Calculated properties

Ba₂CdH₆ in #225 / PET-OMAD-S (machine-learned potential) / unit-cell volume 517.1 Å³ / number of atoms in the cell 36 / volume per atom 14.37 Å³
ErGaS₃ in #40 / optB86b-vdW / unit-cell volume (Z = 4) 495.4 Å³
ZnMg₃SeS₃ in #25 / r²SCAN / unit-cell volume 181.8 Å³ / number of formula units Z 1
Hg₂Cd₃Te₅ in #160 / PET-MAD-S 1.6 (machine-learned potential) / unit-cell volume (hexagonal axes) 1060 Å³ / number of formula units Z 3
Cs2MgGe3Se8 in P212121 / PBE+D3 / unit-cell volume 1707 Å³ / number of atoms in the cell 56
Na3BeF5 in P4/nmm / r²SCAN / unit-cell volume 220.1 Å³ / number of formula units Z 2
In2GaP3 in I-4m2 / PET-OMat-S+D3(BJ) (machine-learned potential) / unit-cell volume (Z = 2) 284.1 Å³
GaAlN₂ in #187 / PBE / unit-cell volume 43.23 Å³ / number of formula units Z 1
Li₂Pd₂Zn in #139 / r²SCAN / unit-cell volume (Z = 2) 142.2 Å³
BeLa2As2Te in P-6m2 / SevenNet-l3i5 (machine-learned potential) / unit-cell volume (6 atoms) 202.4 Å³ / volume per atom 33.74 Å³
Ba2BiInS5 in Cmc21 / BEEF-vdW / unit-cell volume 1029 Å³ / number of atoms in the cell 36 / volume per atom 28.59 Å³
Ca₂Si₂P₃Br₃ in #8 / PBEsol / unit-cell volume 492.6 Å³ / number of formula units Z 2